Computed values

Crystal & Space group & System & Method & Remark & Result \\
\hline
calcium platinum gallium phosphide (Ca₂Pt₇GaP₃) & F222 & substitutional Se impurity at the P site (4-fold site), substitution level 1/12 & r2SCAN+SOC & doubtful: it includes the strain energy of another functional's geometry & ΔE_sub 0.8 eV \\
CuInGa4Te8 & P-42m & - & PBEsol & doubtful: the gap is so narrow that the bands may be inverted & electron effective mass 0.07 m₀ \\
Eu-Ga compound EuGa₄ & I4/mmm & - & r2SCAN & - & ε1 at 633 nm 3.1; imaginary permittivity ε″ at 633 nm 27 \\
bismuth magnesium fluoride (BiMgF₆) & P3̄1c & - & r2SCAN & - & elastic stiffness constant C11 48.8 GPa; elastic stiffness constant C12 15.4 GPa; elastic stiffness constant C13 28.0 GPa; elastic stiffness constant C33 86.1 GPa; elastic stiffness constant C44 42.7 GPa; elastic stiffness constant C15 5.2 GPa \\
Ga₂In₂Te₅Se & Cm & - & B3PW91 & - & calculated bandgap 1.2 eV \\
V₃CP(100) surface & Cmcm & outermost layer V₃CP, subsurface V₃CP & r2SCAN & - & isotropic surface stress f (tensile positive) 0.5 N/m \\
lanthanum copper sulfide (La₂CuS₄) & P2₁/c & - & r2SCAN + spin-orbit coupling & - & relaxation-time-normalized electrical conductivity of the undoped crystal along its most conductive axis at 900 K 0.00016 ×10¹⁸ per Ω m s; undoped σ/τ along the second-best conducting axis at 900 K 0.00012 ×10¹⁸ per Ω m s; undoped σ/τ along the least conducting axis at 900 K 5.2e-05 ×10¹⁸ per Ω m s \\
rubidium silver fluoride (Rb₂AgF₆) & C2/m & - & r2SCAN shifted to the HSE06 gap & - & calculated offset of the absorption onset above the band gap 0.33 eV; direct-transition absorption onset at α = 10 × 10⁴ cm⁻¹ 2.69 eV; α at 589 nm (direct transitions only) 0.00 per μm; ideal solar cell efficiency η (thickness L = 0.5 μm, direct absorption) 7.4 % \\
Rb2Na2Sn2Sb2BrCl & R3m & - & perturbation theory (r2SCAN) & - & electronic contribution to the dielectric constant as entered in AMSET 7.2 \\
pyrochlore erbium stannate & - & - & r2SCAN & - & mean atomic volume 13 Å^3/atom \\
molybdenum ruthenium platinum silicide (Mo₂RuPtSi₂) & P2₁/c & superlattice, 2/2 stacking & r2SCAN+SOC & - & calculated bandgap 0.0 eV \\
CISb & Pmmn & - & HSE06+D3 & - & calculated direct band gap 2.648 eV; reciprocal of the direction-averaged inverse hole effective mass 1.145 m₀ \\
NaCl-type KH(100) on a rhombohedral Bi₂Te₃(0001) substrate & - & - & r2SCAN+rVV10 & - & W_sep 0.230 J/m²; smallest cross-interface atomic separation 3.32 Å; dipole-induced potential shift at the interface -0.920 eV \\
Ni-Au-Ag compound Ni₄Au₂Ag₃ & C2/m & - & PET-OMat-S (machine-learned potential) & - & shear modulus (VRH average) 38.44 GPa; polycrystalline Young's modulus (Hill) 105.5 GPa; Voigt-Reuss-Hill Poisson ratio ν_VRH 0.373; longitudinal sound speed in the polycrystalline material 3.969 km/s; vt (polycrystal) 1.786 km/s; θD from elastic constants 245.5 K \\
Sr-Zn compound Sr₃Zn₂ & P4/mbm & - & r2SCAN & - & L* 86; colour parameter a* 1; CIELAB b* 4; C* value in CIELAB color space 4 \\
layered perovskite strontium orthotitanate & - & - & SevenNet-0 (machine-learned potential) & - & shear modulus (VRH average) 68.80 GPa; polycrystalline Young's modulus (Hill) 173.9 GPa; Voigt-Reuss-Hill Poisson ratio ν_VRH 0.264; longitudinal sound speed in the polycrystalline material 6.631 km/s; vt (polycrystal) 3.754 km/s; θD from elastic constants 516.3 K \\